First-principles data

Formula, Space group, Method, ρλ product along the least favorable axis [×10⁻¹⁶ Ω m²]
Y2BiSb, R-3m, r2SCAN+rVV10, 71.9
Cu2MnZn6, C2/m, r2SCAN meta-GGA, 17.8
MnSi2Zr, Immm, r2SCAN meta-GGA, 43.5
IrY2Zn, P2_1/m, r2SCAN meta-GGA, 28.5
AgBa6PtRh2, R3, r2SCAN meta-GGA, 42.2
CaGaPd, Pbcm, r2SCAN meta-GGA, 45.3
GaSnSr2Te5, Cmc2_1, r2SCAN+rVV10, 276
InRb2Sb2Sr, Ibam, r2SCAN+rVV10, 407
Au5Bi2, C2/m, r2SCAN meta-GGA, 29.1
In5La4Y, P4/mmm, r2SCAN meta-GGA, 57.6
Al16Rh3, Ccce, r2SCAN meta-GGA, 48.2
Al3Cu2Hf2NiY, Amm2, r2SCAN meta-GGA, 21.1